DFT results

1. NdGd3Ge4O14 (space group #166): r2SCAN, with HSE06's ε∞ static k value 17.8
2. BaDyFe4O7 (space group P1): r2SCAN+U and HSE06 static k value 18.9
3. BaCdOPo (space group #186), (10-10) in-plane biaxial strain of +1.5%: DFT (r2SCAN) (remark: doubtful) static k value 13.4
4. BiS2 (space group #12): r2SCAN and r2SCAN+rVV10 static k value 52.9
5. InPSSe3 (space group #1): DFT-PBEsol static k value 11.4
6. Tb4N2Se3 (space group #12): DFT (r2SCAN) static k value 15.3
7. beta-B2O3: DFT (r2SCAN) static k value 6.2 [experiment: B2O3 (amorphous): static permittivity = 3.2 (trace sodium oxide impurity)]
8. SrCaTe6 (space group #81): DFT-PBEsol (remark: doubtful) static k value 52.7
9. Mg4STe3 (space group Cm), +1% biaxial strain in the (001) plane: DFT-PBEsol static k value 8.0
10. Pb2ZnSSe2 (space group #44): DFT-PBEsol (remark: doubtful) static k value 30.2
11. MgTe6O13 (space group #148): DFT (r2SCAN) static k value 24.2
12. PrCrTeO6 (space group P-31c): r2SCAN+U and HSE06 static k value 12.9